Computed values

Formula, Symmetry, Case, Functional, Remark, Result
titanite-type CaAlSiO₄F, -, hole-type charge carriers, r2SCAN+SOC, -, "S (900 K, doping 1e+18 cm⁻³) 838 uV/K; S (900 K, doping 1e+19 cm⁻³) 640 uV/K; S (900 K, doping 1e+20 cm⁻³) 442 uV/K; S (900 K, doping 1e+21 cm⁻³) 249 uV/K"
Ba₃ZnON₂, No. 123, n-type carriers, r2SCAN+SOC, "The undoped crystal's own electrons and holes change the coefficient by 10 μV/K or more up to 10¹⁸ per cm³ at 600 K and up to 10¹⁹ at 900 K, and the second set's often at heavier doping and lower temperature too. Those values hang on the gap, and on giving electrons and holes the same relaxation time. r2SCAN usually makes a gap too narrow. HSE06 gives these bands a gap of 1.21 eV", "S (900 K, doping 1e+18 cm⁻³) -180 uV/K; S (900 K, doping 1e+19 cm⁻³) -354 uV/K; S (900 K, doping 1e+20 cm⁻³) -259 uV/K; S (900 K, doping 1e+21 cm⁻³) -104 uV/K"
Sr2PtHfO6, C2/m, electrons, HSE06+SOC, -, "S (900 K, doping 1e+18 cm⁻³) -729 uV/K; S (900 K, doping 1e+19 cm⁻³) -531 uV/K; S (900 K, doping 1e+20 cm⁻³) -334 uV/K; S (900 K, doping 1e+21 cm⁻³) -151 uV/K"
Tl2Au2P2Se6, C2/m, holes, HSE06+SOC, -, "S (900 K, doping 1e+18 cm⁻³) 694 uV/K; S (900 K, doping 1e+19 cm⁻³) 497 uV/K; S (900 K, doping 1e+20 cm⁻³) 300 uV/K; S (900 K, doping 1e+21 cm⁻³) 114 uV/K"
low-temperature argyrodite Li₆AsS₅I, -, n-type carriers, HSE06+SOC, -, "S (900 K, doping 1e+18 cm⁻³) -500 uV/K; S (900 K, doping 1e+19 cm⁻³) -304 uV/K; S (900 K, doping 1e+20 cm⁻³) -131 uV/K"
Ge₃As₂P, No. 12, n-type carriers, HSE06+SOC, -, "S (900 K, doping 1e+18 cm⁻³) -610 uV/K; S (900 K, doping 1e+19 cm⁻³) -494 uV/K; S (900 K, doping 1e+20 cm⁻³) -302 uV/K; S (900 K, doping 1e+21 cm⁻³) -139 uV/K"
Bi₃GaO₆, No. 36, hole-type charge carriers, r2SCAN+SOC, -, "S (900 K, doping 1e+18 cm⁻³) 852 uV/K; S (900 K, doping 1e+19 cm⁻³) 654 uV/K; S (900 K, doping 1e+20 cm⁻³) 456 uV/K; S (900 K, doping 1e+21 cm⁻³) 260 uV/K"
Ag2AuPS4, Fmm2, holes, r2SCAN+SOC, -, "S (900 K, doping 1e+18 cm⁻³) 724 uV/K; S (900 K, doping 1e+19 cm⁻³) 528 uV/K; S (900 K, doping 1e+20 cm⁻³) 334 uV/K; S (900 K, doping 1e+21 cm⁻³) 164 uV/K"